DFT results

When a sheet of Mo3S2SeTe3 (Cm) (2 layers) is calculated with DFT-HSE06, the theoretical band gap is 1.14 eV.
Experiment gives MgSiP2 (I-42d) a band gap of 2.03 eV (chalcopyrite, 298 K, pseudodirect, E perpendicular to c, photoconductivity). When chalcopyrite magnesium silicon phosphide is calculated with revTPSS, the theoretical band gap is 1.26 eV.
Measurements on ZnS (phase not stated) find a band gap of 3.68 eV (bulk, approximate value). When 9R-zinc sulfide is calculated with DFT-HSE06, the theoretical band gap is 3.34 eV.
When tetragonal V₂ZrN (#129) is calculated with DFT-HSE06, the theoretical band gap is 0.00 eV.
When trigonal V₃Rb₃O₈ (#164) is calculated with r2SCAN+U, the theoretical band gap is 1.43 eV.
When rhombohedral NiS₂O₈ (#146) is calculated with DFT-HSE06, the theoretical band gap is 1.62 eV.
We ran DFT-HSE06 on Ba3Ca2Si2N6 (C2/c) and found that its theoretical band gap is 2.63 eV.
We ran DFT-HSE06 on rhombohedral MgCN₂ (magnesium cyanamide) (#166) (-2.4% axial strain in the [112̄0] direction) and found that its theoretical band gap is 4.98 eV.
When orthorhombic GaNiLa₂Se₅ (#36) is calculated with DFT-HSE06, the theoretical band gap is 0.88 eV.
When HgCd3S4 (Pmn21) is calculated with DFT-HSE06, the theoretical band gap is 1.72 eV.
We ran G0W0 with spin-orbit coupling on SiSeS (C2/m) and found that its theoretical band gap is 4.11 eV.
When monoclinic TaHf₂ScC₄ (#10) is calculated with DFT-HSE06, the theoretical band gap is 0.00 eV.
We ran SOGGA on rhombohedral Al₅P₃NSb (#160) and found that its theoretical band gap is 0.00 eV.
When C5RuSe5 (C2/c) (at 8 GPa) is calculated with DFT-HSE06, the theoretical band gap is 0.92 eV.
When CuCdVO4 (Cmcm) is calculated with DD-RSH-CAM with spin-orbit coupling, the theoretical band gap is 3.42 eV.
When Ag2Si3 (P-3m1) is calculated with MGGAC, the theoretical band gap is 0.00 eV.
We ran DFT-HSE06 on trigonal TcTlNaBr₆ (#163) and found that its theoretical band gap is 1.97 eV.
When C12H12ClNO5 (P21) is calculated with r2SCAN+rVV10, the theoretical band gap is 3.73 eV.
When trigonal TiMnSb₂ (#164) (120° spin spiral) is calculated with DFT-HSE06, the theoretical band gap is 0.00 eV.
When Cu2S (P21/c) is measured, the band gap is 1.2 eV (p-type). We ran DFT-HSE06 on tetragonal Cu₂S (copper(I) sulfide) (#96) and found that its theoretical band gap is 1.78 eV.
We ran GW (G0W0 from HSE06) on Ga8BiAs7 (F-43m) and found that its theoretical band gap is 0.74 eV.
We ran HISS on monoclinic C₄H₄N₈ (#14) (external pressure of 4 GPa) and found that its theoretical band gap is 3.55 eV.
When WC-type ruthenium monoboride is calculated with HISS, the theoretical band gap is 0.00 eV.
When tetragonal GaHg₂LiTe₄ (#82) is calculated with r2SCANh, the theoretical band gap is 1.34 eV.